crystal, symmetry, system, functional, result
LiErSe2, R-3m, "(0001) surface, ending in half a plane of Li over Se", r2SCAN, outward displacement of the outermost Li atoms relative to the slab centre -0.68 angstrom
Pt8Ca3As, "R3m, No. 160", -, r2SCAN, interband imaginary permittivity ε″ at 0.5 eV 98; interband imaginary permittivity ε″ at 0.75 eV 63; interband imaginary permittivity ε″ at 1 eV 41; interband imaginary permittivity ε″ at 1.25 eV 24; interband imaginary permittivity ε″ at 1.5 eV 21; interband imaginary permittivity ε″ at 2 eV 20